r2SCAN+rVV10 predicts that Sr₃SiO(010) on TeO₃(01-12) has a work of separation W_sep of 4.47 J/m2 and a d_min (film–substrate) of 1.93 Å.
r2SCAN+rVV10 gives Im-3m Nb(110) on P-421m BaTe3(100) (remark: this method failed a lab check: work of separation) a work of separation W_sep of 2.64 J/m2.
r2SCAN+rVV10 predicts that Re(10-10) on La₂O₂Te(103) (remark: this method failed a lab check: work of separation) has a work of separation W_sep of 2.04 J/m2.
r2SCAN+rVV10 gives TiSi₂(111) (Fddd) on NdZn(110) a work of separation W_sep of 2.41 J/m2, a d_min (film–substrate) of 2.44 Å and a contact potential difference V_CPD of 1.17 eV.